## Zr$_{2}$Co$_{2}$Ag (space group P4/mbm)
r²SCAN results
density: 8.385 g/cm³
mean distance to the nearest neighbour: 2.637 Å
lattice constant a: 7.179 Å
lattice constant c: 3.137 Å
mean distance from the Zr site to its 6 nearest neighbours: 2.634 Å

## Ca$_{5}$Ag$_{2}$Au (space group I4/mcm)
r²SCAN results
bulk modulus: 36 GPa

## Y$_{2}$PdSb$_{2}$ (space group P6$_{3}$mc)
r2SCAN+rVV10 results
elastic constant (C11): 148 GPa
elastic constant (C12): 79.0 GPa
elastic constant (C13): 50.2 GPa
elastic constant (C33): 105 GPa
elastic constant (C44): 53.0 GPa

## KCdSb (space group P4/nmm)
r2SCAN+rVV10 results
shear modulus: 14.3 GPa
Young's modulus: 36.5 GPa
Poisson ratio: 0.28
density: 4.82 g/cm³
hydrostatic bulk modulus: 27.2 GPa
universal anisotropy index: 0.62

## LaNiBi (space group P63/mmc)
LDA results
volume: 23.5 Å³/atom

## grumiplucite (Bi2HgS4) (space group C2/m)
r2SCAN shifted to the HSE06 gap with spin–orbit coupling results
refractive index at long wavelengths: 3.32
electronic permittivity: 11.0
refractive index at 589 nm: 4.20
birefringence at long wavelengths: 0.178
birefringence at 589 nm: 0.635
onset of direct absorption at 1 per μm: 1.77 eV

## 6R-TaS2 (space group R3m), -1.6% uniaxial strain along [1-100]
LDA results
density of states within about 0.2 eV of the Fermi level: 0.565 states/eV per atom

## LaGdO$_{2}$Cl$_{2}$ (space group P4mm)
r²SCAN results
field gradient Vzz (La): 2.71 ×10²¹ V/m²
field gradient's asymmetry (La): 0.00
quadrupole coupling size (La): 13.5 MHz
highest NQR line (La): 2.89 MHz
field gradient Vzz (Gd): 14.5 ×10²¹ V/m²
field gradient's asymmetry (Gd): 0.00

## Rb2CaBe2Se4 (space group C2/m)
r2SCAN+rVV10 results
quadrupole coupling size (Ca): 3.53 MHz
highest NQR line (Ca): 0.753 MHz
field gradient Vzz (Be): -0.31 ×10²¹ V/m²
field gradient's asymmetry (Be): 0.12
quadrupole coupling size (Be): 0.398 MHz
highest NQR line (Be): 0.200 MHz

## amorphous La$_{0.57}$Zr$_{0.43}$O$_{1.715}$
r2SCAN+rVV10 results
remark: a learned potential made the glass; this method failed its lab check; its conductivities tend to be low
Allen-Feldman thermal conductivity (600 K): 0.876 W/(m K)

## Gd$_{2}$ZnO$_{4}$ (space group C2/m)
r²SCAN results
vibrational free energy (50 K): 54 meV/atom
vibrational free energy (100 K): 51 meV/atom
vibrational free energy (200 K): 38 meV/atom
vibrational free energy (298 K): 17 meV/atom
vibrational free energy (600 K): -87 meV/atom
vibrational free energy (1000 K): -281 meV/atom

## Ba2YbAmO6 (space group C2/m)
r²SCAN results
nearest neighbours (Am–O): 2.13 Å
nearest neighbours (Yb–O): 2.21 Å
nearest neighbours (Ba–O): 2.73 Å

## SrZnGe$_{2}$O$_{6}$ (space group R-3)
HSE06 results
electron effective mass: 0.38 m_e

## BaCr(PO$_{4}$)$_{2}$ (space group C2/m), temperature: 600 K
r2SCAN+U results
lattice thermal conductivity (a): 1.6 W/(m K)
lattice thermal conductivity (b): 2.6 W/(m K)
lattice thermal conductivity (c): 1.1 W/(m K)

## LaMg5Ga3 (space group Cmcm)
r²SCAN results
wavelength (dip in reflectance): 570 nm
reflectance (dip in reflectance): 60 %

## Ti$_{4}$ZnRh (space group P4/nmm), 2/2 superlattice
PBEsol results
formation energy: -0.40 eV/atom